{"formula": "Ba1 Mg1 O7 Si2 Sr1", "sg": "P21", "case": "potassium substitutional on barium (K_Ba)", "xc": "r2SCAN with HSE06 band edges", "remark": "further charges may be stable", "number of unpaired electrons in the 0 charge state": 1, "number of unpaired electrons in the -1 charge state": 0.00}
{"formula": "HfTiO4", "sg": "I41/a", "case": "Nb on Ti's site", "xc": "r2SCAN with HSE06 band edges", "remark": "further charges may be stable", "number of unpaired electrons in the +1 charge state": 0.00, "number of unpaired electrons in the 0 charge state": 1}
{"formula": "orthorhombic tritantalum pentanitride", "case": "nitrogen interstitial (N_i)", "xc": "r2SCAN with HSE06 band edges", "number of unpaired electrons in the +1 charge state": 0.00, "number of unpaired electrons in the 0 charge state": 1, "number of unpaired electrons in the -1 charge state": 0.00, "number of unpaired electrons in the -3 charge state": 0.00}
{"formula": "GaAl2N3", "sg": "Cc", "case": "O on N's site, site 4a at 0.37 0.41 0.12", "xc": "r2SCAN with HSE06 band edges", "remark": "further charges may be stable", "number of unpaired electrons in the +1 charge state": 0.00, "number of unpaired electrons in the 0 charge state": 1}
{"formula": "Ba1 Cl1 O2 Sb1", "sg": "Cmcm", "case": "barium on the antimony site (Ba_Sb)", "xc": "r2SCAN with HSE06 band edges", "remark": "further charges may be stable", "number of unpaired electrons in the 0 charge state": 1, "number of unpaired electrons in the -1 charge state": 0.00}
{"formula": "Ba2 Na2 O2 S4 U1", "sg": "P-1", "case": "magnesium substitutional on sodium (Mg_Na)", "xc": "r2SCAN with HSE06 band edges", "remark": "further charges may be stable", "number of unpaired electrons in the +1 charge state": 0.00, "number of unpaired electrons in the 0 charge state": 1}
{"formula": "Al2 Ca5 Sb6", "sg": "Pbam", "case": "selenium substitutional on antimony (Se_Sb), 4h site at (0.16, 0.09, 0.5)", "xc": "r2SCAN+rVV10 with HSE06 band edges", "remark": "further charges may be stable", "number of unpaired electrons in the +1 charge state": 0.00, "number of unpaired electrons in the 0 charge state": 1}
{"formula": "Ga1 Mg2 N4 Sb1", "sg": "Pmn21", "case": "carbon substitutional on nitrogen (C_N), Wyckoff site 4b, x = 0.25, y = 0.18, z = 0.61", "xc": "r2SCAN with HSE06 band edges", "number of unpaired electrons in the +2 charge state": 1, "number of unpaired electrons in the +1 charge state": 0.00, "number of unpaired electrons in the 0 charge state": 1, "number of unpaired electrons in the -1 charge state": 0.00}
{"formula": "Ag2MgSnS4", "sg": "P-42m", "case": "Mg on Sn's site", "xc": "r2SCAN with HSE06 band edges", "remark": "further charges may be stable", "number of unpaired electrons in the 0 charge state": 2, "number of unpaired electrons in the -1 charge state": 1, "number of unpaired electrons in the -2 charge state": 0.00}
{"formula": "As4 Si2 Sr3", "sg": "C2/c", "case": "strontium vacancy (V_Sr), atomic position 4e: 0, 0.06, 0.25", "xc": "r2SCAN+rVV10 with HSE06 band edges", "remark": "further charges may be stable", "number of unpaired electrons in the +1 charge state": 1, "number of unpaired electrons in the 0 charge state": 0.00, "number of unpaired electrons in the -2 charge state": 0.00}
{"formula": "3C-gallium monophosphide", "case": "phosphorus vacancy (V_P)", "xc": "r2SCAN with HSE06 band edges", "remark": "further charges may be stable", "number of unpaired electrons in the +1 charge state": 0.00, "number of unpaired electrons in the 0 charge state": 1, "number of unpaired electrons in the -1 charge state": 0.00, "number of unpaired electrons in the -2 charge state": 1, "number of unpaired electrons in the -3 charge state": 0.00}
{"formula": "S4 Sn1 Sr2", "sg": "Ama2", "case": "nitrogen substitutional on sulfur (N_S), Wyckoff site 4b, x = 0.25, y = 0.07, z = 0.81", "xc": "r2SCAN+rVV10 with HSE06 band edges", "number of unpaired electrons in the +2 charge state": 1, "number of unpaired electrons in the +1 charge state": 0.00, "number of unpaired electrons in the 0 charge state": 1, "number of unpaired electrons in the -1 charge state": 0.00}
{"formula": "magnesium germanium diphosphide", "sg": "I-42d", "case": "cobalt substitutional on magnesium (Co_Mg)", "xc": "r2SCAN with HSE06 band edges", "number of unpaired electrons in the +1 charge state": 2, "number of unpaired electrons in the 0 charge state": 3, "number of unpaired electrons in the -1 charge state": 2}
{"formula": "tungsten sulfide selenide", "sg": "P-6m2", "case": "nitrogen substitutional on selenium (N_Se)", "xc": "r2SCAN+rVV10 with HSE06 band edges", "number of unpaired electrons in the 0 charge state": 1, "number of unpaired electrons in the -1 charge state": 0.00}
{"formula": "As3 Be2 P1 Si2", "sg": "C2", "case": "niobium substitutional on silicon (Nb_Si)", "xc": "r2SCAN with HSE06 band edges", "number of unpaired electrons in the +1 charge state": 0.00, "number of unpaired electrons in the 0 charge state": 1, "number of unpaired electrons in the -1 charge state": 2}
{"formula": "P14 Sn1 Zn1", "sg": "Pnma", "case": "carbon substitutional on phosphorus (C_P), on the 8d position, fractional coordinates 0.02, 0.58, 0.85", "xc": "r2SCAN with HSE06 band edges", "number of unpaired electrons in the 0 charge state": 1, "number of unpaired electrons in the -1 charge state": 0.00}
{"formula": "C", "sg": "Fd-3m", "case": "Ce on C's site", "xc": "r2SCAN with HSE06 band edges", "number of unpaired electrons in the +2 charge state": 0.00, "number of unpaired electrons in the +1 charge state": 1, "number of unpaired electrons in the 0 charge state": 0.00, "number of unpaired electrons in the -1 charge state": 1}
{"formula": "Ruddlesden-Popper SrLa2Al2O7", "sg": "I4/mmm", "case": "magnesium substitutional on aluminum (Mg_Al)", "xc": "r2SCAN with HSE06 band edges", "remark": "further charges may be stable", "number of unpaired electrons in the 0 charge state": 1, "number of unpaired electrons in the -1 charge state": 0.00}
{"formula": "Y2Si2O7", "sg": "P21/m", "case": "C on O's site, site 2e at 0.99 0.25 0.34", "xc": "r2SCAN with HSE06 band edges", "remark": "further charges may be stable", "number of unpaired electrons in the +4 charge state": 0.00, "number of unpaired electrons in the +2 charge state": 0.00, "number of unpaired electrons in the 0 charge state": 2, "number of unpaired electrons in the -1 charge state": 1, "number of unpaired electrons in the -2 charge state": 0.00}
{"formula": "Na3 O3 Sb1", "sg": "I-43m", "case": "antimony on the sodium site (Sb_Na)", "xc": "r2SCAN with HSE06 band edges", "number of unpaired electrons in the +2 charge state": 0.00, "number of unpaired electrons in the +1 charge state": 1, "number of unpaired electrons in the 0 charge state": 0.00, "number of unpaired electrons in the -1 charge state": 1, "number of unpaired electrons in the -2 charge state": 0.00}
{"formula": "2H-molybdenum(IV) selenide", "sg": "P63/mmc", "case": "fluorine substitutional on selenium (F_Se)", "xc": "r2SCAN+rVV10 with HSE06 band edges", "remark": "The perfect crystal gains by a distortion that a defect or a carrier set off in another calculation, so it is probably unstable at 0 K, and these numbers are for the undistorted form", "number of unpaired electrons in the +1 charge state": 0.00, "number of unpaired electrons in the 0 charge state": 1, "number of unpaired electrons in the -1 charge state": 0.00}
{"formula": "Sr3WO6", "sg": "R-3", "case": "interstitial Sr", "xc": "r2SCAN with HSE06 band edges", "remark": "further charges may be stable", "number of unpaired electrons in the +2 charge state": 0.00, "number of unpaired electrons in the +1 charge state": 1}
{"formula": "H1 In1 O4 Se1", "sg": "P-1", "case": "zinc substitutional on indium (Zn_In), on the 2i (0.31, 0.69, 0.49) site", "xc": "r2SCAN with HSE06 band edges", "remark": "further charges may be stable", "number of unpaired electrons in the +2 charge state": 1, "number of unpaired electrons in the 0 charge state": 1, "number of unpaired electrons in the -1 charge state": 0.00}
{"formula": "barium metatantalate", "sg": "P-31m", "case": "titanium substitutional on tantalum (Ti_Ta)", "xc": "r2SCAN with HSE06 band edges", "remark": "further charges may be stable", "number of unpaired electrons in the +1 charge state": 0.00, "number of unpaired electrons in the -1 charge state": 0.00, "number of unpaired electrons in the -2 charge state": 1}
{"formula": "strontium thioindate", "sg": "Fddd", "case": "lanthanum substitutional on strontium (La_Sr), site 8a: 0.12 0.12 0.12", "xc": "r2SCAN+rVV10 with HSE06 band edges", "remark": "further charges may be stable", "number of unpaired electrons in the +1 charge state": 0.00, "number of unpaired electrons in the 0 charge state": 1}
{"formula": "O12 Sc2 Se4 Sr1", "sg": "P-1", "case": "chlorine substitutional on oxygen (Cl_O), on the 2i (0.15, 0.65, 0.9) site", "xc": "r2SCAN with HSE06 band edges", "number of unpaired electrons in the +1 charge state": 0.00, "number of unpaired electrons in the 0 charge state": 1, "number of unpaired electrons in the -1 charge state": 0.00}
{"formula": "Al2 Cu2 S1 Te3", "sg": "C2", "case": "aluminum vacancy (V_Al)", "xc": "r2SCAN+rVV10 with HSE06 band edges", "remark": "further charges may be stable", "number of unpaired electrons in the 0 charge state": 3, "number of unpaired electrons in the -1 charge state": 2, "number of unpaired electrons in the -3 charge state": 0.00}
{"formula": "aluminum orthotantalate", "sg": "C2/m", "case": "oxygen vacancy (V_O), on the 4i (0.14, 0, 0.03) site", "xc": "r2SCAN with HSE06 band edges", "remark": "further charges may be stable", "number of unpaired electrons in the +2 charge state": 0.00, "number of unpaired electrons in the +1 charge state": 1, "number of unpaired electrons in the 0 charge state": 0.00, "number of unpaired electrons in the -1 charge state": 1}
{"formula": "CuZn2InSe4", "sg": "I-42m", "case": "Mg on In's site", "xc": "r2SCAN with HSE06 band edges", "remark": "further charges may be stable", "number of unpaired electrons in the 0 charge state": 1, "number of unpaired electrons in the -1 charge state": 0.00}
{"formula": "Mg1 O2 Zn1", "sg": "P3m1", "case": "zinc vacancy (V_Zn)", "xc": "r2SCAN with HSE06 band edges", "remark": "further charges may be stable", "number of unpaired electrons in the +2 charge state": 2, "number of unpaired electrons in the -1 charge state": 1, "number of unpaired electrons in the -2 charge state": 0.00}
{"formula": "La6MoO12", "sg": "R-3", "case": "Zr on La's site", "xc": "r2SCAN with HSE06 band edges", "remark": "further charges may be stable", "number of unpaired electrons in the +1 charge state": 0.00, "number of unpaired electrons in the 0 charge state": 1}
{"formula": "As2O5", "sg": "P41212", "case": "Cr on As's site, site 4a at 0.72 0.72 0", "xc": "r2SCAN with HSE06 band edges", "number of unpaired electrons in the +1 charge state": 0.00, "number of unpaired electrons in the 0 charge state": 1, "number of unpaired electrons in the -1 charge state": 2}